Calculated properties

At the DFT-r2SCAN level, Ca3PClIBr [Pmmm] shows a volume of the conventional unit cell of 208.6 Å³ and a number of formula units Z of 1.